[r²SCAN with HSE06 band edges] Pb(OH)I in Pnma, O vacancy: zero-phonon transition energy for hole capture by the q = -2 defect = 3.24 eV, Franck–Condon shift for hole capture at charge -2 = 0.71 eV, mean phonon energy E_ph for capture of a hole by the -2 charge state = 35 meV, classical activation energy for non-radiative capture of a hole by the defect with charge -2 = 2.26 eV, PL peak position for radiative hole capture by the -2 charge state = 2.53 eV, luminescence band width at room temperature for capture of a hole by the defect with charge -2 = 0.48 eV
[r²SCAN+D3(BJ)] Mg2SiSe4 in Fd-3m: min. optical phonon freq. at Γ (imag. as negative) = 75.32 1/cm, refractive index difference n_e − n_o = 0.000
[DFT (r2SCAN)] Sr3WCr2MnCu2 in Cmcm: total magnetic moment per atom = 0.00 μ_B/atom
[r²SCAN+rVV10] Na3AsSe4 in I-43m: EFG tensor eigenvalue V_zz for Na = -0.72 ×10²¹ V/m², electric field gradient asymmetry η at the sodium nucleus = 0.00, magnitude of e²qQ/h at the Na site = 1.82 MHz, max. NQR freq. (Na) = 0.909 MHz, EFG tensor eigenvalue V_zz for As = 0.00 ×10²¹ V/m², EFG tensor eigenvalue V_zz for Se = 52.0 ×10²¹ V/m²
[G0W0 from r²SCAN] gamma-CsPbI3, using the r2SCAN-rVV10 relaxed structure: calculated VBM–CBM gap = 3.05 eV
[r²SCAN+SOC] Ba2MgAsP in Cmc21: intrinsic S_aa(600 K) = -495 μV/K, intrinsic S_aa(900 K) = -420 μV/K, Seebeck coefficient S_b of the undoped material at 600 K = -240 μV/K, Seebeck coefficient S_b of the undoped material at 900 K = -210 μV/K, undoped thermopower at 600 K with ∇T along c = -430 μV/K, undoped thermopower at 900 K with ∇T along c = -378 μV/K
[DFT (r2SCAN)] La3OsO8 in P-1: hull distance = 0.0 meV/atom, cohesive energy = 6.37 eV/atom, crystallographic density D_x = 7.28 g/cm³, heat of formation with spin-orbit effects included = -2.823 eV/atom
[r²SCAN shifted to the HSE06 gap] sodium lithium gallium antimonide NaLi2GaSb2 in Pmc21: long-wavelength index of refraction = 3.70, optical dielectric constant = 13.7, refractive index at 589 nm = 4.35, long-wavelength refractive-index anisotropy = 0.334, Δn(589 nm) = 0.088, energy at which direct absorption first reaches 1 per micrometre = 0.55 eV
[r²SCAN+U] tin vanadium oxide SnV3O8 in P1: saturation magnetic polarisation J_s = 0.28 T
[HSE06+SOC] potassium silver antimonide K2AgSb in Cmcm, electron transport: thermopower S with 1e+18 carriers/cm³ at 900 K = -568 μV/K, thermopower S with 1e+19 carriers/cm³ at 900 K = -372 μV/K, thermopower S with 1e+20 carriers/cm³ at 900 K = -197 μV/K, thermopower S with 1e+21 carriers/cm³ at 900 K = -107 μV/K
[DFT (r2SCAN)] ScZrIrCu in F-43m: calculated VBM–CBM gap = 0.00 eV
[HSE06+SOC] GeSn (9.375% Sn)/MgS heterojunction grown on GaAs(110) (remark: this method failed a lab check: barrier for electrons): conduction band lineup (MgS measured from Ge0.90625Sn0.09375) = 0.655 eV
[hybrid DFT (HSE06)] strontium platinum chloride SrPtCl6 in R-3m: calculated minimum direct energy gap = 2.80 eV, calculated band gap including spin-orbit coupling = 2.84 eV, calculated minimum vertical band gap in the presence of SOC = 2.84 eV
[MACE-MPA-0 (machine-learned potential)] zirconium hafnium gallium carbide ZrHfGaC in P3m1: min. optical phonon freq. at Γ (imag. as negative) = 33.03 1/cm
[DFT (r2SCAN)] sodium lithium scandium chloride Na2LiScCl6 in R3: EFG tensor eigenvalue V_zz for Li = 0.013 ×10²¹ V/m², electric field gradient asymmetry η at the lithium nucleus = 0.00, magnitude of e²qQ/h at the Li site = 0.013 MHz, max. NQR freq. (Li) = 0.007 MHz, EFG tensor eigenvalue V_zz for Sc = -0.049 ×10²¹ V/m², electric field gradient asymmetry η at the scandium nucleus = 0.00
[DFT (r2SCAN)] sodium strontium technetium oxide Na3Sr3TcO8 in R-3m: m_h* (ab plane) = 2.4 m_0, c-axis hole mass m_h,c = 11 m_0
[r²SCAN+DMFT at 600 K with a fixed double counting, paramagnetic] W2MoMn3B4 in Amm2, double counting: fixed, kelvin: 600: DMFT-calculated electronic gap of the paramagnet = 0.0 eV, largest unscreened (instantaneous) local moment along one axis within DMFT = 2.35 Bohr magnetons
[DFT (r2SCAN)] intermetallic Ni2AuIn2 in P4/mbm: bulk modulus K = 123 GPa
[DFT-PBEsol] scandium titanium rhodium boride Sc2TiRh5B2 in P4/mbm, La on the Sc site (La_Sc), site fraction 1/8: DOS within ~0.4 eV of E_F = 0.339 states/eV per atom
[DFT (r2SCAN)] intermetallic LaPdAuSn in P63mc: absorption cross section per unit volume of a small sphere in water from 400 to 700 nm = 19 μm²/μm³, absorption cross section per unit volume of a small sphere in water from 700 to 1350 nm = 9.3 μm²/μm³
[DFT (r2SCAN)] Sr6ScGa(BO3)6 in R-3: hull distance = 0.0 meV/atom, cohesive energy = 6.35 eV/atom, crystallographic density D_x = 4.33 g/cm³
[derived from the RPA on the spins' coupling (on r²SCAN+U's orbitals)] lead manganese oxide PbMn2O6 in P-31m: ΔE_RPA = E(FM) − E(lowest antiparallel order) = 8.9 meV per magnetic atom
[DFT (r2SCAN)] Cu2CrSnSe4 in I-42m: volume per atom = 23.5 Å³/atom
[r²SCAN+rVV10 with HSE06 band edges] mercury beryllium telluride HgBeTe2 in I-42d, La on the Hg site (La_Hg), at the defect's most favorable μ limit (remark: further charges may be stable): formation energy E_f of the defect with charge +1 for a Fermi level at the top of the valence band = 1.28 eV, formation energy E_f of the defect with charge -1 for a Fermi level at the top of the valence band = 3.83 eV
[DFT-PBEsol] RbKNaAgF6 in F-43m, at the lattice parameters of RbKNaCuF6: DOS within ~0.2 eV of E_F = 0.875 states/eV per atom
[r²SCAN+U+rVV10] thallium copper manganese chloride TlCuMnCl5 in C2/c: EFG tensor eigenvalue V_zz for Tl = 9.47 ×10²¹ V/m², electric field gradient asymmetry η at the thallium nucleus = 0.03, EFG tensor eigenvalue V_zz for Cu = -14.3 ×10²¹ V/m², electric field gradient asymmetry η at the copper nucleus = 0.00, magnitude of e²qQ/h at the Cu site = 76.1 MHz, max. NQR freq. (Cu) = 38.1 MHz
[r²SCAN+U] cesium magnesium uranium fluoride CsMgUF6 in Imma: Cs 5p electron count per atom (filled states) = 5.9, centroid of the occupied Cs 5p PDOS (E_VBM = 0) = -9.41 eV, U 6d electron count per atom (filled states) = 0.9, centroid of the occupied U 6d PDOS (E_VBM = 0) = -7.26 eV, U 5f electron count per atom (filled states) = 3.2, centroid of the occupied U 5f PDOS (E_VBM = 0) = -0.11 eV
[r²SCAN+rVV10 with HSE06 band edges] film of monoclinic La2Si2O7(011) on cubic ZnSe(110): valence band lineup (La2Si2O7 measured from ZnSe) = -1.99 eV, conduction band lineup (La2Si2O7 measured from ZnSe) = 2.62 eV
[DFT-PBEsol] cesium iridium telluride CsIrTe2 in R-3m, uniaxial [0001] strain of +0.75%: E_strain = 0.240 meV/atom, stress along the uniaxial loading direction (positive for tension) = 0.343 GPa
[r²SCAN+rVV10] hafnium niobium selenide Hf2NbSe6 in C2/m: EFG tensor eigenvalue V_zz for Hf = -8.57 ×10²¹ V/m², electric field gradient asymmetry η at the hafnium nucleus = 0.37, magnitude of e²qQ/h at the Hf site = 698 MHz, max. NQR freq. (Hf) = 148 MHz, EFG tensor eigenvalue V_zz for Nb = -6.08 ×10²¹ V/m², electric field gradient asymmetry η at the niobium nucleus = 0.61
[DFT (r2SCAN)] barium copper rhodium oxide BaCu3Rh4O12 in Im-3: volume per atom = 10.4 Å³/atom
[G0W0 from HSE06] NiGaO3 in P-1: smallest same-spin direct gap from G0W0 on top of HSE06 = 2.54 eV, CBM spin splitting ΔE_CBM (G₀W₀/HSE06) = 0.00 eV, G₀W₀(HSE06) fundamental gap = 2.52 eV, VBM spin splitting (G0W0, HSE06 starting point) = 0.00 eV